{"formula": "Ta3AlC2 MAX phase", "xc": "r²SCAN, harmonic", "ratio of upper to lower edge energy of the lowest-energy phonon gap with the r2SCAN meta-GGA (taken as 1 if gapless)": 1.21, "r2SCAN zero-point vibrational energy [meV per atom]": 63.0, "entropy of lattice vibrations at 298 K at the r2SCAN level [J/(mol K)]": 132.0}
{"formula": "ScZr4Zn", "sg": "C2/c", "xc": "r2SCAN", "energy above the ground-state hull [meV per atom]": 107, "cohesive energy [eV/atom]": 4.74, "DOS at E_F [per eV per atom]": 1.00, "band value of the electronic specific heat coefficient [mJ/(mol K²)]": 14.10, "mass density [g/cm³]": 6.05}
{"formula": "La2Pt3As", "sg": "Fmmm, orthorhombic", "xc": "r2SCAN", "energy above the ground-state hull [meV per atom]": 59, "cohesive energy [eV/atom]": 5.90, "DOS at E_F [per eV per atom]": 0.28, "band value of the electronic specific heat coefficient [mJ/(mol K²)]": 4.02, "mass density [g/cm³]": 11.39, "E_form (SOC) [eV/atom]": -1.242}
{"formula": "V3Ir3Ge2Si", "sg": "P-62m, hexagonal", "case": "constrained to the Nb3Ir3Ge2Si lattice", "xc": "PBEsol+DMFT", "Sommerfeld constant [mJ/(mol K²)]": 161.91}
{"formula": "Sr2HgGe", "sg": "Fm-3m, cubic", "xc": "PET-OMAD-S (machine-learned potential)", "lowest q = 0 optical phonon frequency ν_opt (minus sign if imaginary) [cm-1]": 54.41, "coefficient of linear expansion at 300 K averaged over the three principal axes [ppm/K]": 20.84, "Grüneisen parameter at 300 K": 1.567, "heat capacity at constant pressure (300 K) [J/(mol K)]": 101.08, "S at 298.15 K [J/(mol K)]": 199.88}
{"formula": "ScMgNi4", "sg": "F-43m", "xc": "r2SCAN", "energy above the ground-state hull [meV per atom]": 0.0, "cohesive energy [eV/atom]": 4.44, "DOS at E_F [per eV per atom]": 0.65, "band value of the electronic specific heat coefficient [mJ/(mol K²)]": 9.12, "mass density [g/cm³]": 6.45}
{"formula": "YCu2Ge", "sg": "Cmcm", "xc": "r2SCAN", "energy above the ground-state hull [meV per atom]": 114, "cohesive energy [eV/atom]": 4.41, "DOS at E_F [per eV per atom]": 0.46, "band value of the electronic specific heat coefficient [mJ/(mol K²)]": 4.32, "mass density [g/cm³]": 7.15}
{"formula": "Ta2Mn", "sg": "Cmcm, orthorhombic", "xc": "r2SCAN", "energy above the ground-state hull [meV per atom]": 59, "cohesive energy [eV/atom]": 6.41, "DOS at E_F [per eV per atom]": 0.42, "band value of the electronic specific heat coefficient [mJ/(mol K²)]": 2.94, "mass density [g/cm³]": 14.93, "E_form (SOC) [eV/atom]": -0.042}
{"formula": "LiRhAl2", "sg": "Cmcm", "xc": "r²SCAN, quasi-harmonic to first order, at constant pressure, with the electrons' part, if any", "heat capacity at constant pressure at 300 K (r2SCAN) [J/(mol K)]": 87.2}
{"formula": "V2GaC", "sg": "P63/mmc", "xc": "PBEsol+DMFT", "Sommerfeld constant [mJ/(mol K²)]": 6.636}
{"formula": "BaLaNi2P2", "sg": "P-3m1, trigonal", "xc": "r2SCAN", "energy above the ground-state hull [meV per atom]": 62, "cohesive energy [eV/atom]": 4.76, "DOS at E_F [per eV per atom]": 0.35, "band value of the electronic specific heat coefficient [mJ/(mol K²)]": 4.98, "mass density [g/cm³]": 6.12}
{"formula": "ordered Ba3SiI1.5Cl0.5", "sg": "C2/m, monoclinic", "xc": "r²SCAN+rVV10", "energy above the ground-state hull [meV per atom]": 42, "cohesive energy [eV/atom]": 3.79, "DOS at E_F [per eV per atom]": 0.12, "band value of the electronic specific heat coefficient [mJ/(mol K²)]": 1.68, "mass density [g/cm³]": 4.34, "E_form (SOC) [eV/atom]": -1.398}